formula, symmetry, theory, remark, total spin moment per formula unit [μB]
Ti3Rh, "Fm-3m, #225", r²SCAN, "not the ground state; doubtful: the cells may be in different spin or electronic states, so their differences needn't come from the stated change", 2.89